Calculated properties

Within PBEsol+DMFT at 600 K with a fixed double counting, CaCu5-type lanthanum pentanickel (LaNi5) is found to have a magnetic-ion contribution to the states at the poorer edge of the DMFT gap (0 if there is no gap or a wide band sets it) of 0.00 % and an electronic heat capacity coefficient by DMFT of 39.0 mJ/(mol K²). Experiment gives it a Sommerfeld coefficient of 36.48 mJ/(mol K²) (from data at 1-5 K, heat capacity).

Within PBEsol+DMFT at 600 K with a fixed double counting, rhombohedral MnFe3Si4 [No. 146] (double counting: fixed, bands: pbesol, kelvin: 600) is found to have a magnetic-ion contribution to the states at the poorer edge of the DMFT gap (0 if there is no gap or a wide band sets it) of 0.00 % and an electronic heat capacity coefficient by DMFT of 32 mJ/(mol K²).